Simulation summary

Li3Ag2 (Cmcm) by r2SCAN+rVV10 => bulk modulus B 37 GPa
Au2P4Pb3Zn2 (P-3m1) by PET-OMat-S (machine-learned potential) => bulk modulus B 65 GPa
CuPd2Zn (P4/mmm) by r2SCAN meta-GGA => bulk modulus B 169 GPa
CIn2Pb (P6_3/mmc), on the lattice of In2SnC by r2SCAN meta-GGA => bulk modulus B 86 GPa
Ge3Se4O2 (P1) by SevenNet-0 (machine-learned potential) => bulk modulus B 24 GPa
CrMnNbW (F-43m) by r2SCAN meta-GGA => bulk modulus B 264 GPa
Ge5Hf3O24Sr8 (I4_1/a) by r2SCAN meta-GGA => bulk modulus B 107 GPa
Ru4Sc11 (Fm-3m) by r2SCAN meta-GGA => bulk modulus B 97 GPa
titanium (P6_3/mmc) by r2SCAN meta-GGA => bulk modulus B 108 GPa; vs lab value: Ti (α (hcp), P63/mmc): bulk modulus 105.1 GPa
Pd7Ta (C2/m) by GFN1-xTB (tight binding) => bulk modulus B 164 GPa
Ag2In2SeS3 (C2) by r2SCAN+rVV10 => bulk modulus B 58 GPa
FeP4 (C2221) by r2SCAN meta-GGA => bulk modulus B 147 GPa
AlCuHfNi (F-43m) by r2SCAN meta-GGA => bulk modulus B 162 GPa
Ca3LaO6Rh (R-3c) by r2SCAN meta-GGA => bulk modulus B 120 GPa
Ba2NbO6Sn (Fm-3m) by MACE-MPA-0 (machine-learned potential) => bulk modulus B 84 GPa
weberite-type La3NbO7 (Pnma) by r2SCAN meta-GGA => bulk modulus B 111 GPa